Within DD-RSH-CAM with spin-orbit coupling, LaBN<sub>2</sub> [P-1] is found to have a theoretical bandgap difference (lowest direct − fundamental, DD-RSH-CAM) of 0.15 eV.

Tl<sub>3</sub>MnCl<sub>6</sub> [P-1] was studied in r²SCAN+U+rVV10, where its occupation n_6s per Tl atom equals 1.8, its DOS-weighted average of E − E<sub>VBM</sub> over occupied Tl 6s states equals -3.68 eV, its occupation n_6p per Tl atom equals 0.8, its occupation n_3d per Mn atom equals 5.2, its DOS-weighted average of E − E<sub>VBM</sub> over occupied Mn 3d states equals -3.38 eV and its occupation n_3p per Cl atom equals 5.5.